When cubic YbCo₂ in Fd3̄m (ε_biax = +3% in the (001) plane, all other strains zero) is calculated with SevenNet-0 (machine-learned potential), the lowest q = 0 optical phonon frequency ν_opt (minus sign if imaginary) is -37.85 cm⁻¹.
We ran DFT (PBEsol) on tetragonal KLaHf₂O₆ in P4/mmm and found that its lowest q = 0 optical phonon frequency ν_opt (minus sign if imaginary) is -61.28 cm⁻¹.
We ran GFN1-xTB (tight binding) on tetragonal BeSe in P4/nmm (under uniaxial strain of +1% in the [100] direction) and found that its lowest q = 0 optical phonon frequency ν_opt (minus sign if imaginary) is 102.9 cm⁻¹.
We ran DFT (PBEsol) on cubic Y₂PtCd in Fm3̄m and found that its lowest q = 0 optical phonon frequency ν_opt (minus sign if imaginary) is 36.64 cm⁻¹.
We ran DFT (r2SCAN) on orthorhombic Cu₂ZnSiS₂Se₂ in Fmm2 (-2% (001) biaxial strain) and found that its lowest q = 0 optical phonon frequency ν_opt (minus sign if imaginary) is 72.29 cm⁻¹.
We ran DFT (r2SCAN) on monoclinic NaICl₂ in C2/c and found that its lowest q = 0 optical phonon frequency ν_opt (minus sign if imaginary) is 29.11 cm⁻¹.
When Ga2AlPAs2 in I-4m2 is calculated with DFT-LDA, the lowest q = 0 optical phonon frequency ν_opt (minus sign if imaginary) is 79.77 cm⁻¹.
We ran AM05 on hexagonal KBeSb in P6̄m2 and found that its lowest q = 0 optical phonon frequency ν_opt (minus sign if imaginary) is 89.98 cm⁻¹.
We ran PET-OMat-S+D3(BJ) (machine-learned potential) on trigonal GeGaBiSe in P3m1 and found that its lowest q = 0 optical phonon frequency ν_opt (minus sign if imaginary) is 38.85 cm⁻¹.
When SrAu2 in Fd-3m is calculated with PET-MAD-S 1.6 (machine-learned potential), the lowest q = 0 optical phonon frequency ν_opt (minus sign if imaginary) is 55.12 cm⁻¹.
When rhombohedral PtTe in R3̄m (uniaxially strained by +2.4% along [11̄00], zero transverse strain) is calculated with rev-vdW-DF2, the lowest q = 0 optical phonon frequency ν_opt (minus sign if imaginary) is 82.80 cm⁻¹.
We ran DFT (r2SCAN) on rhombohedral Cd₃Zn₂Se₂Te₃ in R3m (+0.75% (0001) biaxial strain) and found that its lowest q = 0 optical phonon frequency ν_opt (minus sign if imaginary) is 24.12 cm⁻¹.
We ran HSE12s on orthorhombic BaSrGaGe in Amm2 and found that its lowest q = 0 optical phonon frequency ν_opt (minus sign if imaginary) is 78.71 cm⁻¹.
We ran MEAM (force field) on monoclinic Co₂Fe₃ in C2/m (-2.4% (001) biaxial strain) and found that its lowest q = 0 optical phonon frequency ν_opt (minus sign if imaginary) is 106.2 cm⁻¹.
We ran hybrid DFT (HSE06) on cubic TaRuRhGa in F4̄3m and found that its lowest q = 0 optical phonon frequency ν_opt (minus sign if imaginary) is 138.6 cm⁻¹.
We ran DFT (r2SCAN) on tetragonal Rb₄SeTe in P4/mmm and found that its lowest q = 0 optical phonon frequency ν_opt (minus sign if imaginary) is 49.30 cm⁻¹, its average lattice thermal conductivity at room temperature is 1.473 W/(m·K), its phonon thermal conductivity perpendicular to the c-axis at room temperature is 1.506 W/(m·K), its κ_L,c(300 K) is 1.408 W/(m·K) and its mean κ_lat of the monoisotopic crystal at room temperature is 1.480 W/(m·K).
We ran CHGNet 0.3.0 (machine-learned potential) on orthorhombic GeCu₂O₄ in Fddd and found that its lowest q = 0 optical phonon frequency ν_opt (minus sign if imaginary) is 86.91 cm⁻¹.
When tetragonal SrHgIn₂Ge in I4mm (ε_biax = -2.4% in the (110) plane, all other strains zero) is calculated with PET-MAD-S 1.6 (machine-learned potential), the lowest q = 0 optical phonon frequency ν_opt (minus sign if imaginary) is 33.20 cm⁻¹.
We ran DFT (r2SCAN) on tetragonal Rb₂CdZrO₄ in I4̄ and found that its lowest q = 0 optical phonon frequency ν_opt (minus sign if imaginary) is 62.64 cm⁻¹.
When Be3HgS3Se in R3m is calculated with PET-MAD-S 1.6+D3(BJ) (machine-learned potential), the lowest q = 0 optical phonon frequency ν_opt (minus sign if imaginary) is 25.50 cm⁻¹.
We ran SevenNet-0 (machine-learned potential) on tetragonal TaMoRu₃Co₃ in P4mm and found that its lowest q = 0 optical phonon frequency ν_opt (minus sign if imaginary) is 86.49 cm⁻¹.
We ran PBEsol+D3 on tetragonal Cs₂NaAuO in P4/mmm and found that its lowest q = 0 optical phonon frequency ν_opt (minus sign if imaginary) is 25.02 cm⁻¹.
We ran rev-vdW-DF2 on tetragonal Y₂PdAg in P4/mmm and found that its lowest q = 0 optical phonon frequency ν_opt (minus sign if imaginary) is 82.78 cm⁻¹.
We ran DFT (PBEsol) on rhombohedral In₂GeS in R3̄m and found that its lowest q = 0 optical phonon frequency ν_opt (minus sign if imaginary) is 83.54 cm⁻¹.
We ran DFT (r2SCAN) on orthorhombic BaCaBi₂O₄I₂ in Amm2 and found that its lowest q = 0 optical phonon frequency ν_opt (minus sign if imaginary) is 45.38 cm⁻¹, its ε_∞ (isotropic average) is 4.551 and its direction-averaged n(0) is 2.133.
When Cs2PtCl2Br2 in Pmm2 (-3% biaxial strain in the (001) plane, other dimensions held) is calculated with DFT (PBEsol), the lowest q = 0 optical phonon frequency ν_opt (minus sign if imaginary) is 53.31 cm⁻¹, the ε_∞ (isotropic average) is 3.016 and the direction-averaged n(0) is 1.737.
When orthorhombic Ti₃TaNb₂W₃Al₃ in Imm2 (-1% (001) biaxial strain) is calculated with PET-OMat-S+D3(BJ) (machine-learned potential), the lowest q = 0 optical phonon frequency ν_opt (minus sign if imaginary) is 82.34 cm⁻¹.
When orthorhombic Mn₂OsSi in Pmmm (+1.2% (100) biaxial strain) is calculated with DFT (r2SCAN) (remark: doubtful), the lowest q = 0 optical phonon frequency ν_opt (minus sign if imaginary) is 134.6 cm⁻¹.
When monoclinic K₂TeS₃ in Cc is calculated with PET-OMAD-S (machine-learned potential), the lowest q = 0 optical phonon frequency ν_opt (minus sign if imaginary) is 56.49 cm⁻¹.
When monoclinic ZnAsS₃ in C2/m (+1% (001) biaxial strain) is calculated with r2SCAN+D3(BJ), the lowest q = 0 optical phonon frequency ν_opt (minus sign if imaginary) is 50.24 cm⁻¹.
We ran DFT (PBEsol) on ilmenite-type LiNbO₃ (-2% (112̄0) biaxial strain) and found that its lowest q = 0 optical phonon frequency ν_opt (minus sign if imaginary) is 170.7 cm⁻¹.
When cubic SiF₄ in I4̄3m (at p = 6 GPa) is calculated with r2SCAN+D3(BJ), the lowest q = 0 optical phonon frequency ν_opt (minus sign if imaginary) is 213.9 cm⁻¹.